DFT results

Within r²SCAN, Mg2Rh2B [Cmmm] is found to have a unit cell volume (Z = 2) of 142.4 Å³.
tetragonal BaPdGeSi₂ [I4mm, No. 107] was studied in rSCAN, where its unit cell volume (Z = 2) equals 206.1 Å³.
Within r²SCAN, stishovite (silica) [P4<sub>2</sub>/mnm] is found to have a unit cell volume (Z = 2) of 46.78 Å³ and a volume per atom of 7.796 Å³.
Within rev-vdW-DF2, Sn<sub>2</sub>SiGeTe<sub>6</sub> [P31m] is found to have a unit cell volume of 314.2 Å³ and a number of formula units Z of 1.
NiPdSb<sub>2</sub> [P-3m1] was studied in GGA-PBEsol, where its unit cell volume equals 73.84 Å³ and its number of formula units Z equals 1.
Within r2SCAN+rVV10, Li6Ag4Cd2In7AsSe4S16 [I-4] is found to have a unit cell volume of 1887 Å³ and a number of atoms in the cell of 80.
Within MACE-MPA-0 (machine-learned potential), CsRbThSnS<sub>4</sub> [P2/m] is found to have a unit cell volume of 251.9 Å³, a number of atoms in the cell of 8 and a volume per atom of 31.48 Å³.
sodium tungstate [Fd-3m] was studied in r2SCAN0, where its unit cell volume equals 741.4 Å³, its number of formula units Z equals 8 and its volume per atom equals 13.24 Å³.
Within r²SCAN, Cs<sub>2</sub>Na<sub>2</sub>SeTe [P4mm] is found to have a unit cell volume of 222.7 Å³, a number of atoms in the cell of 6 and a volume per atom of 37.12 Å³.
AcCuS<sub>2</sub> [Pnma] was studied in r²SCAN, where its unit cell volume equals 359.5 Å³, its number of formula units Z equals 4 and its volume per atom equals 22.47 Å³.
Within r²SCAN, MgCoSn<sub>4</sub> [P4/mmm] is found to have a unit cell volume (Z = 1) of 142.8 Å³ and a volume per atom of 23.80 Å³.
Within HSE, LiAuP<sub>2</sub> [C2/m] is found to have a unit cell volume (Z = 2) of 154.2 Å³.
Within r²SCAN, U<sub>7</sub>N<sub>12</sub> [R-3] is found to have a unit cell volume (hexagonal axes) of 798.0 Å³, a number of formula units Z of 3 and a volume per atom of 14.00 Å³.
CdSnNP [P3m1] was studied in PET-OMat-S (machine-learned potential), where its unit cell volume (4 atoms) equals 83.25 Å³.
Within PET-OMat-S (machine-learned potential), Ba2LaTaO6 [C2/m] is found to have a unit cell volume (Z = 2) of 331.3 Å³.
Ge<sub>4</sub>Sn<sub>4</sub>S<sub>2</sub>Te<sub>5</sub>Se [P2/m] was studied in GGA-PBEsol, where its unit cell volume equals 412.7 Å³ and its number of formula units Z equals 1.
Mg<sub>2</sub>ZnSe<sub>2</sub>Te [I-4m2] was studied in r²SCAN, where its unit cell volume equals 327.1 Å³ and its number of atoms in the cell equals 12.
Within DFT-LDA, TiSiC<sub>2</sub> [P6<sub>3</sub>mc] is found to have a unit cell volume of 90.52 Å³, a number of formula units Z of 2 and a volume per atom of 11.31 Å³.
Within r²SCAN, Na2TeO3 [Pma2] is found to have a unit cell volume of 190.6 Å³ and a number of formula units Z of 2.
AgCd2InSe4 [Cm] was studied in r²SCAN, where its unit cell volume equals 456.7 Å³ and its number of formula units Z equals 2.
BaCaDy<sub>2</sub>Se<sub>4</sub>S [Cmc2<sub>1</sub>] was studied in GGA-PBE, where its unit cell volume equals 1018 Å³ and its number of formula units Z equals 4.
GaIn<sub>3</sub>N<sub>4</sub> [R-3m] was studied in GGA-PBEsol, where its unit cell volume (hexagonal axes) equals 282.7 Å³, its number of formula units Z equals 3 and its volume per atom equals 11.78 Å³.
KCu(SO<sub>4</sub>)<sub>2</sub> [C2/m] was studied in r²SCAN, where its unit cell volume (24 atoms) equals 323.5 Å³.
MgLu<sub>3</sub>Rh<sub>3</sub>Cu<sub>2</sub> [Amm2] was studied in GGA-PBEsol, where its unit cell volume (18 atoms) equals 316.6 Å³ and its volume per atom equals 17.59 Å³.